Calculated properties

vdW-DF2 run on Lu5Si3 (P63/mcm, #193) finished: cell volume = 377.6 Å³, number of formula units Z = 2
SevenNet-l3i5 (machine-learned potential) run on AlSiO3 (P-31m, #162) finished: cell volume = 113.0 Å³, number of atoms in the cell = 10
r2SCAN run on CoPd5 (Cmmm) finished: cell volume (Z = 2) = 174.0 Å³
r2SCAN run on BSbO4 (I41/amd) finished: cell volume (24 atoms) = 215.6 Å³
HSE12s run on Mg5Zn (Pmma, #51) finished: cell volume = 259.7 Å³, number of formula units Z = 2
PBEsol run on LiCo6P4 (P-6m2) finished: cell volume (11 atoms) = 119.0 Å³
SCAN+rVV10 run on HfNb3C4 (Pm-3m) finished: cell volume = 91.05 Å³, number of atoms in the cell = 8
WC run on Sr2Ga2Al2Te5S3 (P1) finished: cell volume = 401.1 Å³, number of formula units Z = 1
r2SCAN run on YPtSb (F-43m) finished: cell volume = 285.5 Å³, number of atoms in the cell = 12, volume per atom = 23.80 Å³
PET-OMat-S (machine-learned potential) run on Sc2TlBi3 (P-6m2) finished: cell volume = 187.7 Å³, number of formula units Z = 1
PBE run on Hf2TaNbC4 (I4/mmm, #139) finished: cell volume = 378.7 Å³, number of formula units Z = 4
PBEsol+D3 run on InAlBP3 (Cm, #8) finished: cell volume = 220.9 Å³, number of atoms in the cell = 12, volume per atom = 18.41 Å³
LDA run on KYS2 (R-3m, #166) finished: cell volume (hexagonal axes) = 289.9 Å³, number of atoms in the cell = 12
PBE run on Mg6SSe5 (Cm, #8) finished: cell volume = 628.9 Å³, number of formula units Z = 2, volume per atom = 26.20 Å³
r2SCAN+U run on Cs2NiO2(O2) (C2/c, #15) finished: cell volume = 630.0 Å³, number of atoms in the cell = 28
r2SCAN run on Nb5Pd (P4/mmm) finished: cell volume = 105.3 Å³, number of atoms in the cell = 6